Calculated properties

NdCu6O8Cl (Fm-3m) by r2SCAN meta-GGA (remark: 4f levels left out) → total magnetic moment without the 4f contribution 2 μB per formula unit, μ₀M (excl. 4f moments) 0.12 T, percentage spin polarisation at E_F without 4f moments 88
CsErMnBr6 (P312) by r2SCAN+U+rVV10 → total magnetic moment without the 4f contribution 5 μB per formula unit, μ₀M (excl. 4f moments) 0.17 T